First-principles data

Calculations on Ta₂Ge (Pnma, no. 62) with DFT-LDA yield a unit cell volume (12 atoms) of 194.9 Å³ and a volume per atom of 16.24 Å³.
With SevenNet-0 (machine-learned potential), we obtain for Mg₂LuWO₆ (R3, no. 146) a unit cell volume (hexagonal axes) of 351.3 Å³ and a number of atoms in the cell of 30.
With r2SCAN+U, we obtain for CrNbF₆ (P1̄, no. 2) a unit cell volume (Z = 1) of 115.7 Å³ and a volume per atom of 14.46 Å³.
With r²SCAN, we obtain for MgTa (Cmme, no. 67) a unit cell volume (Z = 32) of 1258 Å³.
With MACE-MPA-0 (machine-learned potential), we obtain for Na₂Ag₂TiSe₄ (C222, no. 21) a unit cell volume (Z = 2) of 486.6 Å³ and a volume per atom of 27.03 Å³.
With HSE12, we obtain for V₁₀CuAg (C2/m, no. 12) a unit cell volume of 318.7 Å³ and a number of formula units Z of 2.
With rev-vdW-DF2, we obtain for WRe₂S₆ (P6̄m2, no. 187) a unit cell volume of 162.0 Å³ and a number of formula units Z of 1.
With r²SCAN, we obtain for NbCoAl (Cmcm) a unit cell volume of 339.6 Å³, a number of atoms in the cell of 24 and a volume per atom of 14.15 Å³.